First-principles data

GeSiC (I4̄m2); PBEsol; volume of the conventional unit cell: 165.6 Å³; number of formula units Z: 4; volume per atom: 13.80 Å³
ordered In₀.₂₅Ga₀.₇₅Sb₀.₇₅As₀.₂₅ (Pmm2); r2SCAN; volume of the conventional unit cell: 229.8 Å³; number of atoms in the cell: 8
indium selenide (In₄Se) (I4/m); r2SCAN+rVV10; unit cell volume (10 atoms): 254.3 Å³
sodium silver selenide (NaAgSe) (F4̄3m); HSE06; cell volume (Z = 4): 278.8 Å³
Li2AlGaSe4 (I-4); PBEsol; volume of the unit cell (16 atoms): 367.1 Å³; volume per atom: 22.95 Å³
Cs2ZnCl2F3 (Cmmm); PBEsol; unit cell volume: 354.0 Å³; number of formula units Z: 2
zirconium manganese germanide (ZrMnGe) (I4/mmm); r2SCAN; cell volume V (Z = 4): 208.0 Å³
intermetallic HoTi₃Sn (I4/mmm); r2SCAN; cell volume V (Z = 4): 425.2 Å³; volume per atom: 21.26 Å³
scandium aluminum nitride (ScAlN₂) (P3m1); PET-OMat-S (machine-learned potential); conventional cell volume: 100.7 Å³; number of formula units Z: 2
intermetallic TiNb₂Co₈Al (Fmm2); PBEsol; conventional cell volume (96 atoms): 1127 Å³
CaNi₃SiGe₃O₁₂ (R3̄); PBEsol (remark: doubtful: the cell isn't fully relaxed); cell volume V (hexagonal axes): 551.7 Å³; number of atoms in the cell: 60; volume per atom: 9.196 Å³
scandium molybdenum nitride (ScMoN₂) (Pnma); r2SCAN; unit cell volume (Z = 4): 170.4 Å³; volume per atom: 10.65 Å³